{"compound": "CaAg₂F₄", "space_group": "Cmmm, orthorhombic", "method": "r2SCAN", "E(VB) − E(VB−1) [eV]": 0.08}
{"compound": "LiBi₂Cl₇", "space_group": "P1̄, triclinic", "method": "r2SCAN+rVV10", "E(VB) − E(VB−1) [eV]": 0.03}
{"compound": "Rb₂BeGeSe₄", "space_group": "Fddd, orthorhombic", "method": "r2SCAN+rVV10", "E(VB) − E(VB−1) [eV]": 0.00}
{"compound": "Cs₂Ce(BO₃)₂", "space_group": "R3̄m, rhombohedral", "method": "r2SCAN", "E(VB) − E(VB−1) [eV]": 0.41}
{"compound": "Sr₇TiN₆", "space_group": "Pbcn, orthorhombic", "method": "r2SCAN", "E(VB) − E(VB−1) [eV]": 0.00}
{"compound": "NaLiHg₂F₆", "space_group": "R3̄, rhombohedral", "method": "r2SCAN", "E(VB) − E(VB−1) [eV]": 0.00}
{"compound": "LiInSnSe4", "space_group": "I-4", "method": "r2SCAN+rVV10", "E(VB) − E(VB−1) [eV]": 0.03}
{"compound": "BiCuHfS₄", "space_group": "Imma, orthorhombic", "method": "r2SCAN", "E(VB) − E(VB−1) [eV]": 0.02}
{"compound": "C₁₀H₁₈AgN₃O₆", "space_group": "P1̄, triclinic", "method": "r2SCAN+rVV10", "E(VB) − E(VB−1) [eV]": 0.01}
{"compound": "LiSi2B", "space_group": "P42/nmc", "method": "r2SCAN", "E(VB) − E(VB−1) [eV]": 0.50}
{"compound": "FrTl₂F₇", "space_group": "Cmmm, orthorhombic", "method": "r2SCAN", "E(VB) − E(VB−1) [eV]": 0.00}
{"compound": "CBTS", "space_group": "C2, monoclinic", "method": "r2SCAN", "E(VB) − E(VB−1) [eV]": 0.03}